Simulation summary

formula, symmetry, functional, result
Mn₄Co₄Ni₄GeSi₃, No. 215, DFT-r2SCAN, volume of the unit cell 185.0 Å³; number of formula units Z 1; volume per atom 11.56 Å³
SnGeSTe, Pmn21, rVV10, conventional cell volume 225.3 Å³; number of formula units Z 2
In₅P₄As, No. 82, DFT-PBEsol, unit cell volume 518.3 Å³; number of formula units Z 2
NbW₂MoSe₈, No. 25, PBE+D3(BJ), volume of the unit cell (12 atoms) 240.9 Å³; volume per atom 20.08 Å³
ordered Ga₀.₂₅In₀.₇₅Sb, No. 38, PET-OMat-S (machine-learned potential), cell volume 559.1 Å³; number of atoms in the cell 16
TaPd₂₄Cu₂Zn₁₀Al₁₁, No. 164, DFT-r2SCAN, unit cell volume (48 atoms) 676.8 Å³
Na₂PdH₂, No. 139, DFT-r2SCAN, unit cell volume 141.1 Å³; number of atoms in the cell 10
ordered Hg₀.₈Zn₀.₂Te, No. 166, vdW-DF-C09, unit cell volume (hexagonal axes) 797.6 Å³; number of atoms in the cell 30